Calculated properties

Sr14Sn3As12 [No. 146] by r²SCAN+rVV10 → volume 29 Å³/atom
CaSnSeS [No. 160], (0001) face by r²SCAN+rVV10 → γ_surf 0.4 J/m^2